Computed values

r²SCAN run on BaIr₂GeB in I4mm finished: E above hull = 23 meV atom⁻¹, E_coh = 5.90 eV per atom, electronic DOS g(EF) = 0.54 per eV per atom, band-structure Sommerfeld coefficient γ_band = 6.35 mJ/(mol K²), theoretical density = 10.28 g/cm³, formation energy with SOC = -0.612 eV per atom
r²SCAN run on La₁₁Co₄Ge₆ in C2/m finished: E above hull = 34 meV atom⁻¹, E_coh = 4.70 eV per atom, electronic DOS g(EF) = 0.47 per eV per atom, band-structure Sommerfeld coefficient γ_band = 23.1 mJ/(mol K²), theoretical density = 6.54 g/cm³
r²SCAN run on SrFe₄Sb₁₂ in Im3̄ finished: E above hull = 41 meV atom⁻¹, E_coh = 3.10 eV per atom, electronic DOS g(EF) = 0.28 per eV per atom, band-structure Sommerfeld coefficient γ_band = 11.1 mJ/(mol K²), theoretical density = 7.50 g/cm³, formation energy with SOC = -0.099 eV per atom; vs observed: Sommerfeld coefficient 87 mJ/(mol K²) (filled skutterudite, C/T extrapolated to 0 K)
r²SCAN run on CaYGa in P6₃/mmc finished: E above hull = 34 meV atom⁻¹, E_coh = 3.49 eV per atom, electronic DOS g(EF) = 0.12 per eV per atom, band-structure Sommerfeld coefficient γ_band = 0.87 mJ/(mol K²), theoretical density = 4.22 g/cm³
r2SCAN+rVV10 run on Hg₂Tl₂Se in R3̄m finished: E above hull = 39 meV atom⁻¹, E_coh = 1.99 eV per atom, electronic DOS g(EF) = 0.11 per eV per atom, band-structure Sommerfeld coefficient γ_band = 1.25 mJ/(mol K²), theoretical density = 10.44 g/cm³, formation energy with SOC = -0.164 eV per atom
r²SCAN run on HfTaAl₄ in F4̄3m finished: E above hull = 58 meV atom⁻¹, E_coh = 5.16 eV per atom, electronic DOS g(EF) = 0.35 per eV per atom, band-structure Sommerfeld coefficient γ_band = 4.98 mJ/(mol K²), theoretical density = 7.94 g/cm³, formation energy with SOC = -0.375 eV per atom
r2SCAN+rVV10 run on CsSnI₄ in Cmcm finished: E above hull = 67 meV atom⁻¹, E_coh = 2.55 eV per atom, electronic DOS g(EF) = 0.25 per eV per atom, band-structure Sommerfeld coefficient γ_band = 3.54 mJ/(mol K²), theoretical density = 4.62 g/cm³, formation energy with SOC = -0.868 eV per atom
r²SCAN run on CmIr₂ in Fd3̄m finished: E above hull = 0.0 meV atom⁻¹, E_coh = 6.78 eV per atom, electronic DOS g(EF) = 0.45 per eV per atom, band-structure Sommerfeld coefficient γ_band = 1.29 ×10⁻⁴ k_B/K per atom, theoretical density = 19.18 g/cm³, total magnetization = 6.99 μB per formula unit
r²SCAN run on La₆Rh₂IrN in R3 finished: E above hull = 93 meV atom⁻¹, E_coh = 5.41 eV per atom, electronic DOS g(EF) = 0.37 per eV per atom, band-structure Sommerfeld coefficient γ_band = 8.6 mJ/(mol K²), theoretical density = 7.44 g/cm³, formation energy with SOC = -0.761 eV per atom
r²SCAN run on MoNi14Rh in Amm2 finished: E above hull = 78 meV atom⁻¹, E_coh = 4.72 eV per atom, electronic DOS g(EF) = 1.15 per eV per atom, band-structure Sommerfeld coefficient γ_band = 43.2 mJ/(mol K²), theoretical density = 9.53 g/cm³
r²SCAN run on silver indium molybdate (AgInMo2O8) in C2 finished: E above hull = 20 meV atom⁻¹, E_coh = 5.08 eV per atom, electronic DOS g(EF) = 0.12 per eV per atom, band-structure Sommerfeld coefficient γ_band = 3.4 mJ/(mol K²), theoretical density = 5.74 g/cm³
r²SCAN run on Pu₂TcN₃ in Immm finished: E above hull = 0.0 meV atom⁻¹, E_coh = 5.70 eV per atom, electronic DOS g(EF) = 0.65 per eV per atom, band-structure Sommerfeld coefficient γ_band = 9.24 mJ/(mol K²), theoretical density = 12.81 g/cm³, formation energy with SOC = -1.215 eV per atom
r²SCAN run on In2Ti5N3 in R-3m finished: E above hull = 12 meV atom⁻¹, E_coh = 5.61 eV per atom, electronic DOS g(EF) = 0.59 per eV per atom, band-structure Sommerfeld coefficient γ_band = 13.9 mJ/(mol K²), theoretical density = 6.37 g/cm³
r²SCAN run on Na3Ce2ThS6 in C2/m finished: E above hull = 32 meV atom⁻¹, E_coh = 4.92 eV per atom, electronic DOS g(EF) = 0.60 per eV per atom, band-structure Sommerfeld coefficient γ_band = 17.0 mJ/(mol K²), theoretical density = 4.35 g/cm³, formation energy with SOC = -2.018 eV per atom
r²SCAN run on Sc5Ir4Sn in P4/mmm finished: E above hull = 17 meV atom⁻¹, E_coh = 6.21 eV per atom, electronic DOS g(EF) = 0.24 per eV per atom, band-structure Sommerfeld coefficient γ_band = 5.7 mJ/(mol K²), theoretical density = 10.31 g/cm³, formation energy with SOC = -1.005 eV per atom
r²SCAN run on Sr₄IrAg in C2/c finished: E above hull = 42 meV atom⁻¹, E_coh = 3.06 eV per atom, electronic DOS g(EF) = 0.56 per eV per atom, band-structure Sommerfeld coefficient γ_band = 7.92 mJ/(mol K²), theoretical density = 5.14 g/cm³, formation energy with SOC = -0.185 eV per atom